{"formula": "GaIn2Pd5", "sg": "Pbam, no. 55", "xc": "r²SCAN", "magnitude of the Ga quadrupole coupling constant [MHz]": 25.1, "highest-frequency Ga NQR line [MHz]": 12.8}
{"formula": "C10H11N3OS", "sg": "P-1, no. 2", "xc": "r²SCAN+rVV10", "magnitude of the S quadrupole coupling constant [MHz]": 34.8, "highest-frequency S NQR line [MHz]": 18.9}
{"formula": "RhScCa", "sg": "P4/nmm, no. 129", "xc": "r²SCAN", "magnitude of the Sc quadrupole coupling constant [MHz]": 4.13, "highest-frequency Sc NQR line [MHz]": 0.886}
{"formula": "RbCsC2", "sg": "Pnma, no. 62", "xc": "r²SCAN", "magnitude of the Rb quadrupole coupling constant [MHz]": 12.7, "highest-frequency Rb NQR line [MHz]": 6.94, "EFG tensor eigenvalue Vzz for C [×10²¹ V/m²]": -6.58, "asymmetry parameter η of the C EFG tensor": 0.01}
{"formula": "RhAgO3", "sg": "R-3, no. 148", "xc": "r²SCAN", "magnitude of the O quadrupole coupling constant [MHz]": 4.23, "highest-frequency O NQR line [MHz]": 1.26}
{"formula": "GaZn3YBaO7", "sg": "P63mc, no. 186", "xc": "r²SCAN", "magnitude of the Ga quadrupole coupling constant [MHz]": 8.70, "highest-frequency Ga NQR line [MHz]": 4.35}
{"formula": "Ba6N3H2I", "sg": "P-3m1, no. 164", "xc": "r²SCAN+rVV10", "magnitude of the I quadrupole coupling constant [MHz]": 277, "highest-frequency I NQR line [MHz]": 83.0}
{"formula": "C16H17NO4SZn", "sg": "P21, no. 4", "xc": "r²SCAN+rVV10", "magnitude of the Zn quadrupole coupling constant [MHz]": 15.9, "highest-frequency Zn NQR line [MHz]": 4.35, "EFG tensor eigenvalue Vzz for S [×10²¹ V/m²]": -21.2, "asymmetry parameter η of the S EFG tensor": 0.46, "magnitude of the S quadrupole coupling constant [MHz]": 35.6, "highest-frequency S NQR line [MHz]": 18.4}
{"formula": "NbCsSe3", "sg": "Cmc21, no. 36", "xc": "r²SCAN+rVV10", "magnitude of the Nb quadrupole coupling constant [MHz]": 48.4, "highest-frequency Nb NQR line [MHz]": 8.05}
{"formula": "Sr2LaFe3O9", "sg": "P-3m1", "xc": "r²SCAN+U", "magnitude of the La quadrupole coupling constant [MHz]": 20.7, "highest-frequency La NQR line [MHz]": 4.44}
{"formula": "MgNaSbSe3", "sg": "P21/m, no. 11", "xc": "r²SCAN+rVV10", "magnitude of the Mg quadrupole coupling constant [MHz]": 2.90, "highest-frequency Mg NQR line [MHz]": 0.850, "EFG tensor eigenvalue Vzz for Sb [×10²¹ V/m²]": 1.60, "asymmetry parameter η of the Sb EFG tensor": 0.54, "magnitude of the Sb quadrupole coupling constant [MHz]": 21.0, "highest-frequency Sb NQR line [MHz]": 6.00}
{"formula": "SnTaRu2", "sg": "I4/mmm, no. 139", "xc": "r²SCAN", "magnitude of the Ta quadrupole coupling constant [MHz]": 75.6, "highest-frequency Ta NQR line [MHz]": 16.2, "EFG tensor eigenvalue Vzz for Sn [×10²¹ V/m²]": -0.92, "asymmetry parameter η of the Sn EFG tensor": 0.00}